DFT results

| crystal | space group | functional | remark | B/G ratio | vl [km s⁻¹] | transverse wave speed cT [km s⁻¹] | Debye velocity [km s⁻¹] | TD [K] | minimum phonon thermal conductivity [W m⁻¹ K⁻¹] |
|---|---|---|---|---|---|---|---|---|---|
| monoclinic strontium palladium antimonide Sr₂PdSb₂ | C2/m | r²SCAN+rVV10 | metallic, and in good metals electrons carry most of the heat | 1.98 | 3.71 | 2.04 | 2.27 | 219 | 0.46 |